Calculated properties

crystal, system, theory, remark, result
TiN(111)/GaN(10-10) interface with Te substituted for N, 3.03×10¹⁴ per cm², DFT-HSE06, the contact is strongly strained; a lone dopant may differ; an idealized interface; the same calculation in r2SCAN failed its lab check on Si and Ge, "E_rel (N site, GaN interior, main interface site = 0) 3.84 eV; E(N site, GaN atomic layer 3) − E(main interface site) 1.95 eV; site energy w.r.t. the main interface site (substituting for N, 1st TiN atomic layer) 0.00 eV; E_rel (N site, TiN interior, main interface site = 0) 4.76 eV"
"La in place of Si at the interface of SiO2 on Si(110), abrupt model", 1.59×10¹⁴ per cm², DFT-HSE06, energies inside the insulator are largely the cost of charging the slab; an idealized interface; this method failed its lab check, "energy change on moving the impurity from the main interface site to a substitutional site in the silicon interior 2.94 eV; site preference energy for Si substitution in the interface, measured from the main interface site 0.00 eV"